Q: What does r2SCAN+rVV10 give for HfZrSe3Te (P3m1)?
A: The density of states within about 0.2 eV of the Fermi level is 0.139 states/eV per atom.

Task: estimate the r2SCAN+rVV10 shifted to the HSE06 gap result for In<sub>2</sub>TaCl<sub>6</sub> (No. 139).
Answer: computed onset above band gap 1.36 eV, onset of direct absorption at 10 per μm 4.34 eV, direct absorption at 589 nm 0.050 per μm and efficiency of an ideal solar cell 0.5 μm thick by direct absorption 5.0 %

Q: What does r2SCAN give for CoCr<sub>2</sub>Te<sub>4</sub> (No. 12)?
A: The plasma frequency is 2.77 eV, the rms Fermi velocity is 4.78 ×10⁵ m/s, the resistivity times mean free path is 32.8 ×10⁻¹⁶ Ω m², the lowest plasma frequency is 2.15 eV, the highest plasma frequency is 3.09 eV and the resistivity times mean free path along best axis is 26.4 ×10⁻¹⁶ Ω m².

Task: estimate the r2SCAN result for CaAu<sub>4</sub>As<sub>2</sub> (No. 166) (remark: metallic, and in good metals electrons carry most of the heat).
Answer: bulk over shear modulus 5.98, longitudinal sound speed 2.82 km/s, transverse sound speed 1.04 km/s, mean sound speed 1.18 km/s, Debye temperature 130 K and minimum lattice thermal conductivity 0.37 W/(m K)

Q: What does r2SCAN give for Nb<sub>3</sub>Co<sub>4</sub>Ga<sub>2</sub> (No. 164)?
A: The net moment is 0.55 μB/atom.

Task: estimate the r2SCAN+U result for Tutton salt Tl<sub>2</sub>Ni(SO<sub>4</sub>)<sub>2</sub>·6H<sub>2</sub>O.
Answer: energy above hull 0.0 meV/atom, density 3.82 g/cm³ and formation energy with spin-orbit coupling -1.271 eV/atom

Task: estimate the r2SCAN with HSE06 band edges result for Au<sub>3</sub>W in contact with a-ZrO<sub>2</sub> (remark: a learned potential made the glass; doubtful).
Answer: hole barrier 3.39 eV

Q: What does HSE06 give for the (110) surface of MnAu2Ga (Fm-3m) (8.9 Å film)?
A: The work function is 4.62 eV.

Task: estimate the r2SCAN result for Ba<sub>5</sub>InGa<sub>2</sub> (No. 140).
Answer: quadrupole coupling size (Ga) 27.3 MHz and highest NQR line (Ga) 13.6 MHz

Task: estimate the r2SCAN result for La2Y2Mg (C2/m).
Answer: colour CIELAB (L*) 83, colour CIELAB (a*) 0.00, colour CIELAB (b*) 1 and colour CIELAB (C*) 1

Task: estimate the HSE06 result for Mg5Hg2Se7 (R3m).
Answer: computed smallest direct gap 1.493 eV

Q: What does HSE06 give for SnZn4Se5 (Imm2)?
A: The volume is 25.6 Å³/atom.

Task: estimate the r2SCAN result for S interstitial migration in ordered ferroelectric hafnium zirconate (q=+2).
Answer: migration barrier (along [1 0 0]) 1.39 eV, upper bound on the migration barrier (within the (0 1 0) plane) 1.59 eV and upper bound on the migration barrier (in all three dimensions) 1.71 eV

Task: estimate the r2SCAN with spin–orbit coupling result for Cu2Cr3AsS8 (R-3m).
Answer: orbital moments (spins along c, Cu) 0.011 μB and orbital moments (spins along a, Cu) 0.010 μB

Task: estimate the r2SCAN+U+rVV10 result for In<sub>2</sub>CrF<sub>4</sub> (No. 10).
Answer: quadrupole coupling size (Cr) 38.6 MHz and highest NQR line (Cr) 19.8 MHz

Task: estimate the r2SCAN shifted to the HSE06 gap result for Ca<sub>2</sub>PF (No. 59).
Answer: refractive index at long wavelengths 2.37, electronic permittivity 5.63, refractive index at 589 nm 2.66, birefringence at long wavelengths 0.140, birefringence at 589 nm 0.306 and onset of direct absorption at 1 per μm 1.91 eV

Q: What does r2SCAN give for Cu7Ag (I4/mmm)?
A: The mean Bader charge (Cu) is 0.03 e and the mean Bader charge (Ag) is -0.19 e.

Task: estimate the r2SCAN result for Hf<sub>2</sub>Ta<sub>4</sub>C<sub>3</sub>As<sub>3</sub> (No. 15).
Answer: electrons per atom (filled shells, Hf 5d) 3.1, electrons per atom (filled shells, Ta 5d) 3.9, band centre from the Fermi level (filled shells, Ta 5d) -3.84 eV, electrons per atom (filled shells, C 2p) 3.3, band centre from the Fermi level (filled shells, C 2p) -4.73 eV and electrons per atom (filled shells, As 4s) 1.5

Q: What does HSE06 give for C<sub>3</sub>H<sub>4</sub>KN<sub>7</sub>O (No. 4)?
A: The electronic permittivity is 2.59, the refractive index is 1.61, the birefringence is 0.316, the reflectance below the gap is 0.054 and the electronic polarisability is 14.0 Å³ per formula unit.

Q: What does r2SCAN on a learned potential's paths give for Al migration by the interstitial mechanism in YbPd2Al3 (P6/mmm) (path: the easiest)?
A: The migration barrier is 1.13 eV.

Q: What does r2SCAN with spin–orbit coupling give for InP5 (Pmc21) (remark: The undoped crystal's own electrons and holes change the coefficient by 10 μV/K or more up to 10¹⁸ per cm³ at 600 K and up to 10¹⁹ at 900 K, and the second set's often at heavier doping and lower temperature too. Those values hang on the gap, and on giving electrons and holes the same relaxation time. r2SCAN usually makes a gap too narrow. HSE06 gives these bands a gap of 0.90 eV)?
A: The undoped Seebeck coefficient (a, 300 K) is 289 μV/K, the undoped Seebeck coefficient (a, 600 K) is 206 μV/K, the undoped Seebeck coefficient (a, 900 K) is 169 μV/K, the undoped Seebeck coefficient (b, 300 K) is -822 μV/K, the undoped Seebeck coefficient (b, 600 K) is -304 μV/K and the undoped Seebeck coefficient (b, 900 K) is -122 μV/K.

Q: What does LDA give for rock-salt lanthanum monophosphide?
A: The energy of formation is -1.55 eV/atom.
When LaP (Fm-3m) is measured, the formation enthalpy is -72.2 kcal/mol (NaCl type).

Q: What does a dielectric-dependent hybrid with spin–orbit coupling give for a LaSc<sub>0.75</sub>Lu<sub>0.25</sub>O<sub>3</sub>/Ba<sub>0.5</sub>Pb<sub>0.5</sub>SnO<sub>3</sub> heterostructure grown on BaSnO<sub>3</sub>(001) (remark: this method failed a lab check: barrier for electrons)?
A: The electron barrier from the first layer into the second is -3.405 eV.

Task: estimate the r2SCAN+U result for MnSnF<sub>4</sub> (No. 109).
Answer: largest spin moment within a sphere 4.26 μB, mean spin splitting in the top 1 eV of filled states 0.095 eV, mean spin splitting in the bottom 1 eV of empty states 0.025 eV and best other order less best altermagnet 2.8 meV per magnetic atom